Calculated properties

[r²SCAN+rVV10] GeS3Tl2 (P-1): unit cell volume (Z = 2) = 316.7 Å³, volume per atom = 26.39 Å³
[vdW-DF-C09] AsBaMn (P4/nmm): conventional cell volume = 151.5 Å³, number of atoms in the cell = 6, volume per atom = 25.25 Å³
[SevenNet-0 (machine-learned potential)] K2NbO4Rb (I-42m): volume of the conventional unit cell = 366.5 Å³, number of formula units Z = 2
[PBE+D3] Cs2ZnGe3Se8 (P212121): volume of the conventional unit cell (Z = 4) = 1665 Å³, volume per atom = 29.74 Å³
[revTPSS] eta-CFe3W3: unit cell volume (112 atoms) = 1314 Å³
[LDA] NiSi2 (Fm-3m): unit-cell volume (Z = 4) = 153.7 Å³
[rigid-ion Morse (force field)] BaMg2O7Si2 (C2/c): volume of the unit cell (Z = 8) = 1278 Å³
[r2SCAN] AgCu8 (I4/mmm): unit cell volume (18 atoms) = 217.9 Å³
[PBEsol] CaCu5 (P6/mmm): volume of the conventional unit cell = 86.52 Å³, number of atoms in the cell = 6
[r2SCAN] TlY (P4/mmm): unit cell volume = 53.74 Å³, number of formula units Z = 1
[optPBE-vdW] CdO3V (I4/mcm): volume of the unit cell (20 atoms) = 220.1 Å³
[PBEsol] ordered Ga0.6Al0.4As (R3m): unit cell volume (hexagonal axes) = 682.0 Å³, number of atoms in the cell = 30
[r2SCAN] ordered Sc0.5In1.5TiZnN (Fmmm): unit-cell volume (40 atoms) = 681.9 Å³
[PBEsol] Pd2Si4TiZr (Pm): unit cell volume = 121.7 Å³, number of formula units Z = 1
[r²SCAN+rVV10] Cl4MgSr (I41/a): unit cell volume = 615.6 Å³, number of atoms in the cell = 24
[EAM (force field)] NiCu2 (Cmcm): volume of the unit cell (Z = 4) = 140.6 Å³, volume per atom = 11.71 Å³
[r2SCAN] K3NdSm2O6 (C2/m): conventional cell volume (24 atoms) = 415.0 Å³
[RPBE] AlBN2 (P3m1): unit cell volume = 33.95 Å³, number of formula units Z = 1, volume per atom = 8.488 Å³
[LDA] ordered CsGeBr0.5Cl2.5 (Cm): unit-cell volume = 567.6 Å³, number of atoms in the cell = 20, volume per atom = 28.38 Å³
[HSE06] AgN2P (I-42d): volume of the conventional unit cell (Z = 4) = 175.1 Å³
[PBE+U] CoNa3O4Tl3 (P63mc): volume of the conventional unit cell = 387.4 Å³, number of formula units Z = 2
[r2SCAN] O9Pb3SnTi2 (P4mm): cell volume = 202.6 Å³, number of atoms in the cell = 15, volume per atom = 13.51 Å³
[vdW-DF-C09] niobium mononitride (NbN) (Fm-3m): volume of the unit cell (8 atoms) = 85.20 Å³, volume per atom = 10.65 Å³
[r2SCAN] Ta2Co5B2P (P4/mbm): volume of the unit cell (20 atoms) = 213.6 Å³, volume per atom = 10.68 Å³
[r2SCAN] O3-sodium chromium oxide: cell volume V (hexagonal axes, Z = 3) = 121.3 Å³
[PBEsol] GeLi3Mg4 (R-3m): cell volume V (hexagonal axes) = 452.3 Å³, number of formula units Z = 3, volume per atom = 18.85 Å³
[r2SCAN] NiSbZn (F-43m): cell volume V (Z = 4) = 203.5 Å³
[PBEsol] TaSi (Cmmm): volume of the unit cell = 61.72 Å³, number of atoms in the cell = 4, volume per atom = 15.43 Å³
[PBEsol] Ta2Ru4NiPt (P4/mmm): volume of the conventional unit cell = 112.5 Å³, number of atoms in the cell = 8
[PET-OMat-S (machine-learned potential)] ZnAs (Pbca): unit-cell volume (Z = 8) = 322.1 Å³
[r²SCAN+rVV10] La5SeSn3 (P63/mcm): unit cell volume (18 atoms) = 571.3 Å³
[SG4] CHf3N2V (I4mm): unit cell volume = 174.4 Å³, number of atoms in the cell = 14, volume per atom = 12.46 Å³